Computed values

intermetallic BaPdAuIn (R3m, #160) was studied in r2SCAN, where its hyperbolic bandwidth equals 0.00 eV and its average imaginary part of the interband relative permittivity (800–2500 nm) equals 23.